{"formula": "SnGe₆SeS₄Te₂", "sg": "Imm2", "xc": "r²SCAN", "mean bond length at the S site for 6-fold coordination [angstrom]": 2.906}